- Na₂Pu₂TiSe₆ (C2/m, monoclinic): r²SCAN+rVV10 magnetisation 0.40 T, spin polarisation at Fermi level 100 %
- GdScGe₂O₇ (C2, monoclinic): DFT-r2SCAN magnetisation 0.56 T